Computed values

| formula | symmetry | method | calculated energy gap [eV] |
|---|---|---|---|
| Hf4PdIn | P2/m | HSE06 hybrid DFT | 0.00 |